[DFT (r2SCAN)] CuV8O20 in Amm2: density = 3.49 g/cm³, energy above competing phases = 21 meV/atom, cohesive energy = 5.77 eV/atom
[r2SCAN+rVV10] melt-quenched amorphous In2O3–GeO2 (81.8 mol% In2O3, 18.2 mol% GeO2) (remark: a learned potential made the glass): density = 6.657 g/cm³, Young's modulus = 102.828 GPa, mean coordination of the cations = 5.517, mean bond length = 2.130 Å, formation energy = -1.779 eV/atom
[DFT (r2SCAN)] MgSnSiO5 in C2/c: density = 4.58 g/cm³
[r2SCAN+rVV10] Bi4As2S3 in P-3m1: density = 7.57 g/cm³, energy above competing phases = 60 meV/atom, cohesive energy = 3.05 eV/atom
[r2SCAN+rVV10] amorphous Si61Al27B12 oxynitride with 14% N (remark: a learned potential made the glass): density = 2.409 g/cm³, Young's modulus = 87.088 GPa, mean coordination of the cations = 3.888, mean bond length = 1.658 Å, formation energy = -2.639 eV/atom
[DFT (r2SCAN)] chalcopyrite CuAlS2: density = 3.50 g/cm³, energy above competing phases = -62 meV/atom, cohesive energy = 4.32 eV/atom [lab value: density = 3.47 g/cm³ (chalcopyrite)]
[DFT (r2SCAN)] Sc6HfZr in Pm, 1 + 1 superlattice: density = 4.615 g/cm³, mean distance to the nearest neighbour = 3.145 Å, lattice constant a = 7.681 Å, lattice constant b = 3.282 Å, lattice constant c = 7.743 Å, β of the conventional cell = 96.06 °
[DFT (r2SCAN)] ZrBe2 in P63/mmc: density = 4.43 g/cm³, cohesive energy = 4.62 eV/atom, states at Fermi level = 0.254 per eV per atom [lab value: ZrBe2 (P6/mmm): density = 4.429 g/cm³ (X-ray density)]